r²SCAN gives TiRh₄Al₅ (space group P4/mmm) a unit cell volume (Z = 1) of 138.0 Å³. r²SCAN predicts that Mn3Ni4Sb3 (space group P3m1) has a unit cell volume of 157.8 Å³, a number of atoms in the cell of 10 and a volume per atom of 15.78 Å³. r²SCAN predicts that InGa₃As₂Sb₂ (space group R3m) has a unit cell volume (hexagonal axes) of 653.4 Å³ and a number of formula units Z of 3. GGA-PBE predicts that AlB2-type TiB₂ has a unit cell volume of 25.66 Å³ and a number of atoms in the cell of 3. r²SCAN+rVV10 gives In2Se5 (space group C2) a unit cell volume of 394.4 Å³ and a number of atoms in the cell of 14. GGA-PBEsol predicts that Ca₂Sn₃O₈ (space group C2/m) has a unit cell volume (Z = 2) of 360.9 Å³ and a volume per atom of 13.88 Å³. r²SCAN predicts that K₄Pd₃S₂ (space group P3̄m1) has a unit cell volume (9 atoms) of 222.9 Å³ and a volume per atom of 24.77 Å³. r²SCAN gives AuNi (space group Pm-3m) a unit cell volume (2 atoms) of 27.80 Å³. r²SCAN gives CsAsF₆ (space group R3̄) a unit cell volume (hexagonal axes) of 407.3 Å³ and a number of atoms in the cell of 24. PET-OMat-S (machine-learned potential) predicts that LiIrIn2 (space group Fm-3m) has a unit cell volume (Z = 4) of 280.3 Å³. optPBE-vdW gives WV₂CrN₄ (space group Cmmm) a unit cell volume of 149.7 Å³ and a number of atoms in the cell of 16. HSE06+D3(BJ) gives BiSbSSe₂ (space group C2/m) a unit cell volume (20 atoms) of 511.8 Å³.